KAgSiAs2 in Cmme; r2SCAN+rVV10 shifted to the HSE06 gap; calculated absorption onset energy minus bandgap: 0.26 eV; energy at which direct absorption first reaches 10 per micrometre: 1.99 eV; direct-transition absorption coefficient α(589 nm): 19 per μm; theoretical maximum power conversion efficiency of a 0.5 μm thick solar cell from direct absorption: 23.5 %
K4NaCuO2Se in P4/mmm, #123; r2SCAN+rVV10 shifted to the HSE06 gap; calculated absorption onset energy minus bandgap: 0.60 eV; energy at which direct absorption first reaches 10 per micrometre: 4.02 eV; direct-transition absorption coefficient α(589 nm): 0.00 per μm; theoretical maximum power conversion efficiency of a 0.5 μm thick solar cell from direct absorption: 3.1 %
Ag3SbS4 in Pmn21, #31; r2SCAN shifted to the HSE06 gap; calculated absorption onset energy minus bandgap: 0.07 eV; energy at which direct absorption first reaches 10 per micrometre: 2.11 eV; direct-transition absorption coefficient α(589 nm): 10 per μm; theoretical maximum power conversion efficiency of a 0.5 μm thick solar cell from direct absorption: 31.2 %
Ag4TeSe2 in P1, #1; r2SCAN shifted to the HSE06 gap; calculated absorption onset energy minus bandgap: 0.28 eV; energy at which direct absorption first reaches 10 per micrometre: 1.44 eV; direct-transition absorption coefficient α(589 nm): 36 per μm; theoretical maximum power conversion efficiency of a 0.5 μm thick solar cell from direct absorption: 22.9 %
trimagnesium diantimonide in C2/m, #12; r2SCAN+rVV10 shifted to the HSE06 gap; calculated absorption onset energy minus bandgap: 0.79 eV; energy at which direct absorption first reaches 10 per micrometre: 2.06 eV; direct-transition absorption coefficient α(589 nm): 12 per μm; theoretical maximum power conversion efficiency of a 0.5 μm thick solar cell from direct absorption: 12.2 %
K2IrCl4F2 in I4/mmm, #139; r2SCAN shifted to the HSE06 gap; calculated absorption onset energy minus bandgap: 1.04 eV; energy at which direct absorption first reaches 10 per micrometre: 2.84 eV; direct-transition absorption coefficient α(589 nm): 0.45 per μm; theoretical maximum power conversion efficiency of a 0.5 μm thick solar cell from direct absorption: 4.8 %
Eu5(BO3)3F in Pnma; r2SCAN shifted to the HSE06 gap; calculated absorption onset energy minus bandgap: 0.22 eV; energy at which direct absorption first reaches 10 per micrometre: 3.12 eV; direct-transition absorption coefficient α(589 nm): 0.00 per μm; theoretical maximum power conversion efficiency of a 0.5 μm thick solar cell from direct absorption: 12.0 %
Cs2ReClF6 in C2/m, #12; r2SCAN shifted to the HSE06 gap; calculated absorption onset energy minus bandgap: 0.16 eV; energy at which direct absorption first reaches 10 per micrometre: 6.25 eV; direct-transition absorption coefficient α(589 nm): 0.0052 per μm; theoretical maximum power conversion efficiency of a 0.5 μm thick solar cell from direct absorption: 7.9 %
RbGdSe4 in P4/nbm, #125; r2SCAN+rVV10 shifted to the HSE06 gap; calculated absorption onset energy minus bandgap: 0.93 eV; energy at which direct absorption first reaches 10 per micrometre: 2.65 eV; direct-transition absorption coefficient α(589 nm): 0.00 per μm; theoretical maximum power conversion efficiency of a 0.5 μm thick solar cell from direct absorption: 9.1 %
KZrCl14 in P1, #1; r2SCAN+rVV10 shifted to the HSE06 gap; calculated absorption onset energy minus bandgap: 0.01 eV; energy at which direct absorption first reaches 10 per micrometre: 4.24 eV; direct-transition absorption coefficient α(589 nm): 1.8 per μm; theoretical maximum power conversion efficiency of a 0.5 μm thick solar cell from direct absorption: 27.1 %
C19H12N2O2S in P-1; r2SCAN+rVV10 shifted to the HSE06 gap; calculated absorption onset energy minus bandgap: 0.01 eV; energy at which direct absorption first reaches 10 per micrometre: 2.44 eV; direct-transition absorption coefficient α(589 nm): 0.00 per μm; theoretical maximum power conversion efficiency of a 0.5 μm thick solar cell from direct absorption: 13.8 %
YPuO4 in P4/mmm, #123; r2SCAN shifted to the HSE06 gap; calculated absorption onset energy minus bandgap: 0.40 eV; energy at which direct absorption first reaches 10 per micrometre: 2.11 eV; direct-transition absorption coefficient α(589 nm): 9.9 per μm; theoretical maximum power conversion efficiency of a 0.5 μm thick solar cell from direct absorption: 19.1 %